Compound; Space group; Method; Result
InGaAlP3; Imm2; GFN1-xTB (tight binding); "conventional cell volume 277.7 Å³; number of atoms in the cell 12; volume per atom 23.14 Å³"
La2Rh2Au; P2/m; r2SCAN; "conventional cell volume 116.0 Å³; number of formula units Z 1; volume per atom 23.20 Å³"
HfCoGe2; P4/nmm; SevenNet-0 (machine-learned potential); conventional cell volume (Z = 2) 125.5 Å³
Pd2Ni7Sn3; P3m1; PBEsol; "conventional cell volume 159.7 Å³; number of formula units Z 1"
Ru3PtNi2; P3m1; r2SCAN; "conventional cell volume 78.46 Å³; number of atoms in the cell 6; volume per atom 13.08 Å³"
Pb3TiF10; Pmmm; PBE; "conventional cell volume 197.1 Å³; number of atoms in the cell 14"
CsPd4Te2; Cmmm; r2SCAN; "conventional cell volume (14 atoms) 356.0 Å³; volume per atom 25.43 Å³"
SrY2PtO6; P21/c; r2SCAN; "conventional cell volume 275.8 Å³; number of atoms in the cell 20"
Rb2Zn3(SeO3)4; P21/c; HSEsol; "conventional cell volume 1460 Å³; number of formula units Z 4; volume per atom 17.38 Å³"
La2Au2Cu; C2/m; r2SCAN; conventional cell volume (Z = 4) 494.5 Å³
FeCo4Pt; Amm2; PBEsol; "conventional cell volume 136.8 Å³; number of atoms in the cell 12; volume per atom 11.40 Å³"
Pb4Sn4Se2Te3S3; Pm; PET-OMat-S (machine-learned potential); conventional cell volume (16 atoms) 499.8 Å³